{"compound": "LiBaGe2", "space_group": "Pnma", "method": "r²SCAN", "Ba 5d PDOS at EF (states/eV/Ba atom)": 0.29, "Ge 4s PDOS at EF (states/eV/Ge atom)": 0.006, "Ge 4p PDOS at EF (states/eV/Ge atom)": 0.26}